PBEsol gives Sn1 Zr1 (Cmcm, No. 63) a cell volume V (Z = 4) of 179.0 Å³.
r2SCAN predicts that C1 Ga1 Sc2 Y1 (P4/mmm, No. 123) has a unit-cell volume of 97.65 Å³ and a number of atoms in the cell of 5.
r2SCAN gives F6 Li3 Lu1 (R3, No. 146) a unit cell volume (hexagonal axes) of 320.7 Å³ and a number of atoms in the cell of 30.
PBEsol gives As2 Ga2 N1 Sb1 (P3m1, No. 156) a unit cell volume (Z = 2) of 227.1 Å³.
r2SCAN gives Ag1 Co3 Nb1 Ta1 (R3m, No. 160) a unit cell volume (hexagonal axes) of 245.6 Å³ and a number of atoms in the cell of 18.
PET-OMAD-S (machine-learned potential) predicts that Ag3 Pd1 Sn4 (P2/m, No. 10) has a unit cell volume of 173.8 Å³, a number of atoms in the cell of 8 and a volume per atom of 21.72 Å³.
PBEsol gives K1 Na1 Nb1 O6 Ta1 (Pmmm, No. 47) a cell volume V (10 atoms) of 124.1 Å³.
PBEsol predicts that Ga1 In1 Mg3 O6 (R3m, No. 160) has a cell volume (hexagonal axes) of 389.6 Å³ and a number of atoms in the cell of 33.
r2SCAN+U+rVV10 predicts that PbTiO2 (Cmcm) has a unit cell volume (96 atoms) of 1577 Å³.
r2SCAN gives Ca1 Ru4 Sn6 (I-42m, No. 121) a unit cell volume of 466.9 Å³ and a number of formula units Z of 2.
HSE06+D3 predicts that P2O3F4 (Pcca) has a cell volume of 511.6 Å³ and a number of formula units Z of 4.
HSEsol gives K1 Mo2 O8 Pr1 (C2/c, No. 15) a cell volume V of 666.2 Å³ and a number of atoms in the cell of 48.
PET-OMat-S (machine-learned potential) predicts that Au1 Cd2 La1 Te4 (P2/m, No. 10) has a unit-cell volume of 243.6 Å³ and a number of formula units Z of 1.
r2SCAN predicts that Au2 Ga9 Sr3 (Immm, No. 71) has a unit cell volume of 581.8 Å³ and a number of atoms in the cell of 28.
MACE-MPA-0 (machine-learned potential) predicts that Hf3 O8 (Cmmm, No. 65) has a conventional cell volume (22 atoms) of 308.3 Å³.
r2SCAN+rVV10 predicts that Ba1 O3 Te1 (P2_1/c, No. 14) has a conventional cell volume (Z = 4) of 355.8 Å³.